First-principles data

compound  symmetry  case  method  remark  result  expt.
Al3LiN4Sr  P-1, no. 2  -  r2SCAN+rVV10  -  formation energy -1.4 eV per atom  -
C13H17Br2N5O2Pt  P-1  on the lattice of C13H17Cl2N5O2Pt  HSE06+D3(BJ)  -  computed smallest direct gap 2.809 eV  -
Cl4Cs2F2Hf  C2/m, no. 12  -  r2SCAN+rVV10  -  nearest neighbours (Hf–F) 1.97 Å; nearest neighbours (Hf–Cl) 2.47 Å; nearest neighbours (Cs–F) 3.12 Å  -
F6K5Tl  C2/m, no. 12  -  r2SCAN meta-GGA  -  distance to the next valence band 1.50 eV  -
CrB2  R-3m  -  r2SCAN meta-GGA  -  nearest neighbours (B–B) 1.68 Å; nearest neighbours (Cr–B) 2.09 Å  -
AuNi2Sn2  P3m1, no. 156  -  DFT (PBEsol)  without LO-TO splitting  highest zone-center phonon frequency 241 cm⁻¹  -
Pt4Zn  I4/m, no. 87  -  r2SCAN meta-GGA  -  plasma frequency 3.29 eV; rms Fermi velocity 2.48 ×10⁵ m/s; resistivity times mean free path 14.8 ×10⁻¹⁶ Ω m²; lowest plasma frequency 3.12 eV; highest plasma frequency 3.37 eV; resistivity times mean free path along best axis 13.9 ×10⁻¹⁶ Ω m²  -
Cu3S3TaTe  R3m, no. 160  -  DFT (PBEsol)  -  lowest optical phonon at the zone centre (negative if imaginary) 80.01 cm⁻¹; mean electronic relative permittivity 7.437; mean lattice thermal conductivity at 300 K 5.083 W/(m K); lattice thermal conductivity across the c axis at 300 K 5.028 W/(m K); lattice thermal conductivity along the c axis at 300 K 5.193 W/(m K); mean lattice thermal conductivity at 300 K with a single isotope of each element 5.148 W/(m K)  -
Al5NiPtSr  Imm2, no. 44  -  r2SCAN meta-GGA  -  mean Bader basin volume (Sr) 18.8 Å³; mean Bader basin volume (Ni) 30.4 Å³; mean Bader basin volume (Pt) 38.4 Å³; mean Bader basin volume (Al) 11.6 Å³  -
LaAgN  P4/nmm  -  DFT (PBEsol)  -  resistivity times mean free path, ρλ (in the basal plane) 25.81 10⁻¹⁶ Ω m²; resistivity times mean free path, ρλ (along c) 26.74 10⁻¹⁶ Ω m²; Poisson's ratio (Hill average) 0.278; longitudinal speed of sound in a polycrystal 4.637 km/s; transverse speed of sound in a polycrystal 2.571 km/s; elastic Debye temperature 325.7 K  -
FeV  P4/mmm, no. 123  -  r2SCAN meta-GGA  doubtful  density of states within about 0.2 eV of the Fermi level 0.772 states/eV per atom; mean Fermi velocity 4.358 10⁵ m/s; spin polarisation near the Fermi level 1.90 %; largest spin moment on one atom 2.470 μB  FeV (Pm-3m): ordered moment 0.9 μB (for Fe, ordered alloy, sublattice average, slight atomic disorder, neutron diffraction)
zinc-blende Sn0.5Ge0.5  -  -  r2SCAN meta-GGA  -  bulk modulus 55 GPa  -
ordered Hf0.5Ti0.5S2  P2/m, no. 10  electrons in the conduction band  HSE06 with spin–orbit coupling  -  highest power factor over relaxation time (300 K) 20 ×10¹⁰ W/(m K² s); highest power factor over relaxation time (600 K) 57 ×10¹⁰ W/(m K² s); highest power factor over relaxation time (900 K) 89 ×10¹⁰ W/(m K² s)  -
CoMgMnO4  P2/m, no. 10  -  r2SCAN+U  -  energy above hull 30 meV/atom; density 4.58 g/cm³  -
AgIn12La4  Im-3m, no. 229  -  r2SCAN meta-GGA  -  mean Bader charge (La) 1.30 e; mean Bader charge (Ag) -0.49 e; mean Bader charge (In) -0.39 e  -
BiSe2  C2/m  holes  r2SCAN with spin–orbit coupling  The undoped crystal's own electrons and holes change the coefficient by 10 μV/K or more up to 10¹⁸ per cm³ at 600 K and up to 10¹⁹ at 900 K, and the second set's often at heavier doping and lower temperature too. Those values hang on the gap, and on giving electrons and holes the same relaxation time. r2SCAN usually makes a gap too narrow. HSE06 gives these bands a gap of 0.99 eV  Seebeck coefficient at 900 K (doping 1e+18 per cm³) 22 μV/K; Seebeck coefficient at 900 K (doping 1e+19 per cm³) 492 μV/K; Seebeck coefficient at 900 K (doping 1e+20 per cm³) 364 μV/K; Seebeck coefficient at 900 K (doping 1e+21 per cm³) 184 μV/K  -
Li2Na2P2Sr  R-3m, no. 166  -  DFT (PBEsol)  doubtful  hole mass (harmonic mean over directions) 0.403 m_e  -
H2I2Mn  C2/m, no. 12  -  r2SCAN+U+rVV10  -  electron mass (along b) 0.77 m_e; electron mass (along a) 0.86 m_e; electron mass (along c) 46 m_e  -
ordered Hf1.5Ti0.5Ru  P4/mmm, no. 123  -  r2SCAN meta-GGA  -  plasma frequency 3.48 eV; rms Fermi velocity 3.32 ×10⁵ m/s; resistivity times mean free path 16.1 ×10⁻¹⁶ Ω m²; lowest plasma frequency 2.83 eV; highest plasma frequency 3.76 eV; resistivity times mean free path along best axis 13.3 ×10⁻¹⁶ Ω m²  -
tetragonal CuInSe2(110) covered by tetragonal LaCuOSe(102)  -  -  r2SCAN+rVV10 with HSE06 band edges  -  valence offset (film less substrate) 0.0815 eV; conduction offset (film less substrate) 1.96 eV  -
wurtzite BeO  -  diffusion of oxygen-site nitrogen via oxygen vacancies, q=+1  r2SCAN meta-GGA  this method missed its lab check  migration barrier (within the (0 0 1) plane) 2.52 eV  -
AsCa4NSe  I4mm, no. 107  electrons in the conduction band  HSE06 with spin–orbit coupling  -  highest power factor over relaxation time (300 K) 3.0 ×10¹⁰ W/(m K² s); highest power factor over relaxation time (600 K) 9.8 ×10¹⁰ W/(m K² s); highest power factor over relaxation time (900 K) 20 ×10¹⁰ W/(m K² s)  -
CGaTi3 (0 1 0)  Cmcm, no. 63  terminated by 2 Ga over 2 Ti  r2SCAN meta-GGA  -  work function 4.5 eV  -
Ra3Cm2MoO9  P-3m1, no. 164  -  r2SCAN meta-GGA  -  energy above hull 0.0 meV/atom; cohesive energy 5.86 eV/atom; density 9.31 g/cm³; net moment 0.00 μB per formula unit; formation energy with spin-orbit coupling -2.974 eV/atom  -